First-principles data

| Crystal | Symmetry | System | Functional | Result |
|---|---|---|---|---|
| BaO3 | Aea2 | - | r2SCAN meta-GGA | frequency of the lowest Γ-point optical mode (negative values denote imaginary frequencies) 43.64 cm-1; average ε$_∞$ 2.981; static refractive index n(0) averaged over directions 1.726 |
| H$_3$SBr | R3m, #160 | +3% uniaxial strain along [1-100] | optB88-vdW | frequency of the lowest Γ-point optical mode (negative values denote imaginary frequencies) 115.4 cm-1 |
| In$_2$AlAs$_2$Sb | I-4m2, #119 | at 6 GPa | r2SCAN meta-GGA | frequency of the lowest Γ-point optical mode (negative values denote imaginary frequencies) 33.54 cm-1; κ$_l$,avg (300 K) 7.779 W/m-K; in-plane (⊥ c) lattice thermal conductivity at 300 K 9.302 W/m-K; mean phonon thermal conductivity κ$_{ph}$ at 300 K, excluding phonon-isotope scattering 7.795 W/m-K |
| Hf3S4Te2 | C2/m | +1% biaxial strain in the (100) plane | rVV10 | frequency of the lowest Γ-point optical mode (negative values denote imaginary frequencies) 46.23 cm-1 |
| Ag$_2$CuSbTe$_4$ | I-42m, #121 | +1% uniaxial strain along [100] | DFT (PBEsol) | frequency of the lowest Γ-point optical mode (negative values denote imaginary frequencies) 37.31 cm-1 |
| Au$_2$CuIn | P4/mmm, #123 | - | PET-OMAD-S (machine-learned potential) | frequency of the lowest Γ-point optical mode (negative values denote imaginary frequencies) 59.17 cm-1 |
| Ag2ZnSiTe4 | I-4 | on the lattice of Ag2ZnTiTe4 | PET-OMat-S (machine-learned potential) | frequency of the lowest Γ-point optical mode (negative values denote imaginary frequencies) 30.98 cm-1 |
| HfTiNi$_2$Ge$_4$ | P4mm, #99 | - | PET-OMat-S (machine-learned potential) | frequency of the lowest Γ-point optical mode (negative values denote imaginary frequencies) 89.26 cm-1 |